## alpha-tin monoselenide
r²SCAN+rVV10 results
average QTAIM charge of Sn: 0.87 e
average QTAIM charge of Se: -0.87 e

## YRuSn [P6̄2m, #189]
DFT-r2SCAN results
partial DOS of Y 4d states at E_F per eV and Y atom: 0.44
partial DOS of Ru 4d states at E_F per eV and Ru atom: 0.85
partial DOS of Sn 5s states at E_F per eV and Sn atom: 0.034
partial DOS of Sn 5p states at E_F per eV and Sn atom: 0.48

## Hg₂Zn₃S₂Se₃ [Imm2, #44]
PET-OMat-S (machine-learned potential) results
volume: 24.8 Å³/atom

## Ag2HgSnS2Se2 [Fmm2], +1.2% biaxial strain in the (001) plane
DFT-PBEsol results
lowest zone-center optical phonon frequency (negative if imaginary): 19.90 cm^-1

## Ag2MgSiS4 [Pmn21], on the lattice of Ag2CdSiS4
LAK results
calculated min. direct gap: 2.396 eV

## CrFeP [Pnma]
DFT-r2SCAN results
elastic constant C44: 155 GPa
elastic constant C55: 154 GPa
elastic constant C66: 141 GPa

## bismuth pentafluoride (BiF₅) [C2/c, #15]
r²SCAN+rVV10 results
6s orbital population per Bi atom (occupied states): 0.9
bismuth 6s band centre (filled states only, valence band top at zero): -7.78 eV
6p orbital population per Bi atom (occupied states): 0.8
bismuth 6p band centre (filled states only, valence band top at zero): -3.18 eV
2p orbital population per F atom (occupied states): 5.5
fluorine 2p band centre (filled states only, valence band top at zero): -1.33 eV

## MoRh [P4/mmm, #123], (110) face, 5.8 Å film
r²SCAN+SOC results
vacuum work function: 4.51 eV

## CoGa [P3̄1m, #162]
r²SCAN+DMFT at 600 K with a fixed double counting, paramagnetic, with an assumed rate for phonons results
electrical resistivity at 600 K from dynamical mean-field theory: 105 μΩ-cm

## Bi₂PdO₄ [P4/ncc, #130]
DFT-r2SCAN results
remark: may be too low, without LO-TO splitting
maximum phonon frequency: 604 cm^-1

## Cd2Sc2O5 [Pmn21]
DFT-r2SCAN results
magnetic moment: 0.00 Bohr magnetons per atom

## LuZn3N3 [P63/mmc]
perturbation theory (r²SCAN) results
clamped-ion permittivity ε_∞ used for AMSET transport calculations: 7.6

## scheelite-type potassium perruthenate
DFT-HSE06 results
ε_∞: 2.83
index of refraction: 1.68
optical birefringence: 0.029
below-bandgap Fresnel reflectance: 0.065
clamped-ion polarisability: 9.12 Å³ per formula unit

## Ta₀.₂₅W₀.₇₅Se₂ [P6₃/mmc, #194], disordered solid solution
r²SCAN+rVV10 results
average Ta–Se nearest-neighbor distance: 2.57 Å
average W–Se nearest-neighbor distance: 2.54 Å

## K₂LiNpS₄ [P2/m, #10]
DFT-HSE06 results
calculated minimum direct energy gap: 1.72 eV

## amorphous HfO2, S on O's site, mean over sites
DFT-HSE06 results
remark: this method failed its lab check; a learned potential made the glass
(2+/0) transition level above the valence band: 2.28 eV
(2+/0) transition level below the conduction band: 3.33 eV